DFT results

A selenium dopant on a sulfur site (Se_S) (site 2 of 7) in Ag4CdGe2S7 [Cc] (1 in 14) was studied in HISS, where its computed largest energy gap near the Fermi level equals 2.209 eV and its computed gap between the highest occupied and lowest unoccupied levels equals 2.209 eV. Within r2SCANh, Ta substituting for Mg (3-fold site) in Mg3BN3 [P63/mmc] (1 in 24) (remark: doubtful: the moment doesn't fit the electron count, so bands are partly filled on this k-mesh) is found to have a computed largest energy gap near the Fermi level of 1.724 eV, a computed gap between the highest occupied and lowest unoccupied levels of 0.000 eV, a total spin magnetic moment of the cell of 2 μB and a largest atomic spin magnetic moment of 0.742 μB. Ba4PtO6 [R-3c] was studied in HSE06, where its computed largest energy gap near the Fermi level equals 3.390 eV and its computed gap between the highest occupied and lowest unoccupied levels equals 3.390 eV. MgY2O4 [Imma] was studied in PBEsol+SOC, where its computed largest energy gap near the Fermi level equals 3.511 eV and its computed gap between the highest occupied and lowest unoccupied levels equals 3.511 eV.